Computed values

According to r2SCAN, Hf3Ni12Ga (P4/mmm) has an energy above hull of 12 meV/atom, a cohesive energy of 5.29 eV/atom, a states at Fermi level of 0.34 per eV per atom, an unenhanced Sommerfeld coefficient of 12.8 mJ/(mol K²), a density of 11.14 g/cm³ and a formation energy with spin-orbit coupling of -0.438 eV/atom. At the r2SCAN level, Sc2Pd2Ag (C2/c) shows an energy above hull of 90 meV/atom, a cohesive energy of 4.47 eV/atom, a states at Fermi level of 0.57 per eV per atom, an unenhanced Sommerfeld coefficient of 6.65 mJ/(mol K²) and a density of 7.52 g/cm³. According to PBEsol+DMFT, ordered Zr0.5Ti0.5Ir3 (P4/mmm) has an electronic heat capacity coefficient γ of 7.320 mJ/(mol K²). At the PBEsol+DMFT level, Ca8CoPt (Fm-3m) shows an electronic heat capacity coefficient γ of 20.57 mJ/(mol K²). At the PBEsol+DMFT level, Co2Ni2Cu3 (Cm) shows an electronic heat capacity coefficient γ of 52.843 mJ/(mol K²). At the r2SCAN level, CsTcO4 (Pnma) shows an isochoric heat capacity (50 K) of 55.2 J/(mol K), an isochoric heat capacity (100 K) of 76.2 J/(mol K), an isochoric heat capacity (200 K) of 100.8 J/(mol K), an isochoric heat capacity (298 K) of 115.2 J/(mol K), an isochoric heat capacity (600 K) of 136.2 J/(mol K) and an isochoric heat capacity (1000 K) of 144.0 J/(mol K). At the r2SCAN level, TiPdPtIn (F-43m) shows an energy above hull of 70 meV/atom, a cohesive energy of 4.93 eV/atom, a states at Fermi level of 0.78 per eV per atom, an unenhanced Sommerfeld coefficient of 7.32 mJ/(mol K²), a density of 11.69 g/cm³ and a formation energy with spin-orbit coupling of -0.709 eV/atom. At the r2SCAN level, Ag4Au8Sb (Pmm2) shows an energy above hull of 71 meV/atom, a cohesive energy of 3.18 eV/atom, a states at Fermi level of 0.28 per eV per atom, an unenhanced Sommerfeld coefficient of 8.5 mJ/(mol K²), a density of 14.43 g/cm³ and a formation energy with spin-orbit coupling of 0.010 eV/atom.